DFT results

Crystal; Space group; Functional; Position of the main maximum of −Im(1/ε) in TD-DFT [eV]
tetragonal MoC; I4_1md; time-dependent LDA; 27.4
hexagonal Ru2Ir7C; P-6m2; time-dependent LDA; 33.0
hexagonal NbOsB; P-62m; time-dependent LDA; 25.5
CsTi2OTe2; P4/mmm; time-dependent LDA; 18.6
tetragonal PuCl2; P4_2/mnm; time-dependent LDA; 14.4
3C-SiC; F-43m; time-dependent LDA; 22.4
orthorhombic Re3B; Cmcm; time-dependent LDA; 28.9
MoOsB2C; P63mc; time-dependent LDA; 27.9